Calculated properties

1. rhombohedral alite (C3S): rigid-ion Morse (force field) volume of the unit cell (hexagonal axes, 81 atoms) 1132 Å³
2. Hf2Ti2CN [Pm]: DFT-LDA volume of the unit cell 82.13 Å³, number of formula units Z 1
3. Li2MgBi [P4/mmm]: PBE+D3(BJ) volume of the unit cell 79.26 Å³, number of formula units Z 1, volume per atom 19.81 Å³
4. BaWN3 [P2_1/c]: r²SCAN volume of the unit cell 335.6 Å³, number of atoms in the cell 20, volume per atom 16.78 Å³
5. dialuminum triselenide [R3]: PET-OMat-S (machine-learned potential) volume of the unit cell (hexagonal axes, Z = 6) 772.0 Å³, volume per atom 25.73 Å³
6. Ga2AlSb3 [P3m1]: GGA-PBEsol volume of the unit cell 172.4 Å³, number of atoms in the cell 6
7. Cd6MgS7 [R3m]: r²SCAN volume of the unit cell (hexagonal axes) 1050 Å³, number of atoms in the cell 42, volume per atom 24.99 Å³
8. YScCSe [P-6m2]: PET-OMAD-S (machine-learned potential) volume of the unit cell (8 atoms) 141.9 Å³, volume per atom 17.73 Å³
9. NaSr15Ir8Ta8O48 [R3]: r²SCAN volume of the unit cell (hexagonal axes) 3017 Å³, number of formula units Z 3, volume per atom 12.57 Å³
10. Co3Cu2AgSb6 [R-3]: GGA-PBEsol volume of the unit cell (hexagonal axes, 36 atoms) 653.2 Å³
11. cubic barium metatitanate: AM05 volume of the unit cell 63.05 Å³, number of formula units Z 1
12. SrCa [Pm-3m]: GGA-PBEsol volume of the unit cell 90.84 Å³, number of formula units Z 1
13. W2MoPt [P4/mmm]: PET-OMAD-S (machine-learned potential) volume of the unit cell 61.06 Å³, number of formula units Z 1
14. Ta3Pd2 [I4/mmm]: DFT-LDA volume of the unit cell (10 atoms) 159.4 Å³
15. Sr2MgB2O6 [C2/m]: r²SCAN volume of the unit cell (22 atoms) 248.9 Å³
16. BaCdAl [I4/mmm]: GGA-PBEsol volume of the unit cell (12 atoms) 354.7 Å³
17. pyrite-type germanium(IV) oxide: PET-OMAD-S (machine-learned potential) volume of the unit cell 104.5 Å³, number of atoms in the cell 12
18. Nb8Au [I4/mmm]: HSE volume of the unit cell 319.5 Å³, number of atoms in the cell 18
19. SrMg2Zn2In2 [R-3m]: PET-MAD-S 1.6 (machine-learned potential) volume of the unit cell (hexagonal axes, Z = 3) 504.2 Å³
20. Ta2NbC3 [P-3m1]: GGA-PBE volume of the unit cell 67.39 Å³, number of formula units Z 1, volume per atom 11.23 Å³
21. MgPdCuGa [F-43m]: GGA-PBEsol volume of the unit cell (Z = 4) 228.5 Å³
22. SrMg5 [P63/mmc]: r²SCAN volume of the unit cell 1007 Å³, number of atoms in the cell 36
23. CaCd2Ga2N4 [Cm]: GGA-PBEsol volume of the unit cell (Z = 2) 245.8 Å³
24. LiMg2AlTeSe3 [P-3m1]: r²SCAN+rVV10 volume of the unit cell (Z = 2) 366.2 Å³